DFT results

formula	space group	system	functional	result
trigonal AuCu2In	P-3m1, trigonal	-	DFT (LDA)	volume per atom 15.2 Å3/atom
Ba4Sr2Al9	R-3m	interstitial H	DFT (r2SCAN)	binding energy of an extra hydrogen atom to the host lattice 0.64 eV; lattice volume expansion due to a single hydrogen interstitial -4.1 Å^3; net spin moment change of the simulation cell after inserting one hydrogen atom 0.00 Bohr magnetons
monoclinic Ag2CuF6	P21/c, monoclinic	-	DFT (r2SCAN)	ΔH_f -1.48 eV per atom
rhombohedral ScOI	R-3m, rhombohedral	-	r2SCAN, averaged at 300 K	average hole effective mass 0.66 mₑ
hexagonal Pd3Sb	P63/m, hexagonal	-	DFT (r2SCAN)	volume per atom 16.4 Å3/atom
rhombohedral La2FeAlO6	R-3, rhombohedral	-	r2SCAN+U	mass per unit volume 6.55 g/cc; decomposition energy ΔE_d (compound minus competing phases) 21 meV/atom
tetragonal PdPtCuBe	P4/nmm, tetragonal	-	DFT (r2SCAN)	net spin moment 0.00 μB/atom
orthorhombic KSi2N3	Cmc21, orthorhombic	-	a learned potential, at 300 K with vibrations, on a structure that the potential relaxed and DFT didn't	mean atomic volume at room temperature from a machine-learned force field with lattice vibrations 11.20 Å3/atom